{"compound": "ordered Ba0.5Sr0.5InCl3", "space_group": "R3", "method": "r2SCAN+rVV10", "unit-cell volume (hexagonal axes, 30 atoms) [Å³]": 930.9}
{"compound": "KAuO2 (potassium aurate)", "space_group": "C2/m", "method": "r2SCAN", "unit-cell volume [Å³]": 133.6, "number of formula units Z": 2}
{"compound": "Ir3Cu4Al5", "space_group": "Cmm2", "method": "PET-OMat-S (machine-learned potential)", "unit-cell volume [Å³]": 336.3, "number of atoms in the cell": 24}
{"compound": "SnZnO2", "space_group": "P-4m2", "method": "SevenNet-l3i5 (machine-learned potential)", "unit-cell volume (Z = 2) [Å³]": 124.3}
{"compound": "BaSrCo4O6", "space_group": "C2/m", "method": "MACE-MPA-0 (machine-learned potential)", "unit-cell volume [Å³]": 366.9, "number of formula units Z": 2, "volume per atom [Å³]": 15.29}
{"compound": "RhPt2Sn4", "space_group": "R-3m", "method": "PET-OMAD-S (machine-learned potential)", "unit-cell volume (hexagonal axes) [Å³]": 431.8, "number of formula units Z": 3}
{"compound": "BiRh2Te3", "space_group": "Pm", "method": "r2SCAN", "unit-cell volume [Å³]": 146.0, "number of atoms in the cell": 6}
{"compound": "Y4ScAu5", "space_group": "P4/mmm", "method": "PBEsol", "unit-cell volume [Å³]": 216.8, "number of atoms in the cell": 10, "volume per atom [Å³]": 21.68}
{"compound": "FeB (iron monoboride)", "space_group": "P-6m2", "method": "HSE12s", "unit-cell volume (2 atoms) [Å³]": 15.41, "volume per atom [Å³]": 7.706}
{"compound": "ScAlN2", "space_group": "P-3m1", "method": "PBEsol", "unit-cell volume [Å³]": 116.9, "number of formula units Z": 3}
{"compound": "Ta3VNb2N6", "space_group": "P31m", "method": "PBEsol", "unit-cell volume (12 atoms) [Å³]": 131.6}
{"compound": "BaCu8Mg2V6O26", "space_group": "Pm", "method": "r2SCAN+U", "unit-cell volume [Å³]": 529.8, "number of atoms in the cell": 43}
{"compound": "C8H10F2N6O3", "space_group": "P-1", "method": "r2SCAN+rVV10", "unit-cell volume (58 atoms) [Å³]": 505.8}
{"compound": "B1 lanthanum monosulfide", "method": "rev-vdW-DF2", "unit-cell volume (8 atoms) [Å³]": 200.2}
{"compound": "NaGdSe2", "space_group": "R-3m", "method": "MACE-MPA-0 (machine-learned potential)", "unit-cell volume (hexagonal axes, 12 atoms) [Å³]": 320.0, "volume per atom [Å³]": 26.67}
{"compound": "Ni2CuGa4", "space_group": "I4/mmm", "method": "LDA", "unit-cell volume (14 atoms) [Å³]": 182.9}
{"compound": "NaCuFe2Se4", "space_group": "Cm", "method": "r2SCAN", "unit-cell volume (Z = 2) [Å³]": 393.6}
{"compound": "SnGa4S7", "space_group": "Pc", "method": "PBEsol", "unit-cell volume [Å³]": 545.2, "number of atoms in the cell": 24, "volume per atom [Å³]": 22.72}
{"compound": "ZrAgGa", "space_group": "I4mm", "method": "r2SCAN+D3(BJ)-ATM", "unit-cell volume (Z = 2) [Å³]": 107.5}
{"compound": "Ti3NbCN3", "space_group": "P4mm", "method": "GFN1-xTB (tight binding)", "unit-cell volume (Z = 1) [Å³]": 70.17}
{"compound": "GeP2H2", "space_group": "Fdd2", "method": "r2SCAN", "unit-cell volume (Z = 8) [Å³]": 687.6}
{"compound": "VCd12", "space_group": "Im-3", "method": "MACE-MPA-0 (machine-learned potential)", "unit-cell volume [Å³]": 588.7, "number of formula units Z": 2}
{"compound": "RuAuNi4Si6", "space_group": "Pmm2", "method": "HSE06", "unit-cell volume (Z = 1) [Å³]": 148.7}
{"compound": "Zr3Ti5Si8", "space_group": "Pm", "method": "PET-MAD-S 1.6 (machine-learned potential)", "unit-cell volume [Å³]": 255.0, "number of atoms in the cell": 16}